First-principles data

We ran DFT (r2SCAN) on the Sc-Nb-Zn compound Sc4NbZn5 (P4/mmm, No. 123) and found that its DOS(EF) is 0.66 per eV per atom.
We ran DFT (r2SCAN) on Zn3Ga9O16 (P-4m2) and found that its net spin moment is 0.00 μB per atom.